Computed values

La3NdO4Se3 [Amm2] was studied in r2SCAN (remark: 4f levels left out), where its energy above hull equals 0.0 meV/atom and its density equals 6.23 g/cm³.
Within r²SCAN+rVV10, Sr3PBr3 [I4132] is found to have an energy above hull of 0.0 meV/atom, a cohesive energy of 4.06 eV/atom and a density of 3.74 g/cm³.
RbFeBr3 [P-1] was studied in r²SCAN+U+rVV10, where its energy above hull equals 40 meV/atom and its density equals 3.94 g/cm³.